First-principles data

Task: estimate the rev-vdW-DF2 result for ω-zirconium (No. 191).
Answer: cell volume 69.04 Å³, number of atoms in the cell 3 and volume per atom 23.01 Å³

Task: estimate the SCAN+rVV10 result for orthorhombic Ca$_{3}$SSe$_{2}$ (No. 71).
Answer: cell volume (12 atoms) 299.7 Å³

Q: What does HSE give for cubic Rb$_{2}$NaCaF$_{6}$ (No. 225)?
A: The cell volume (40 atoms) is 717.8 Å³ and the volume per atom is 17.95 Å³.

Task: estimate the r²SCAN result for tetragonal LaHg$_{3}$Al (No. 107).
Answer: cell volume 241.3 Å³, number of formula units Z 2 and volume per atom 24.13 Å³

Q: What does r2SCAN+rVV10 give for tetragonal indium bismuthide (No. 129)?
A: The cell volume is 121.6 Å³ and the number of formula units Z is 2.

Q: What does r²SCAN give for cubic CrV$_{3}$O$_{6}$ (No. 206)?
A: The cell volume (Z = 8) is 815.2 Å³.

Task: estimate the PET-OMAD-S (machine-learned potential) result for tetragonal AlBP$_{2}$ (No. 115).
Answer: cell volume 62.70 Å³ and number of atoms in the cell 4

Q: What does HSE give for rhombohedral BaCa$_{2}$MnPHF$_{4}$ (No. 160)?
A: The cell volume (hexagonal axes, Z = 3) is 508.5 Å³.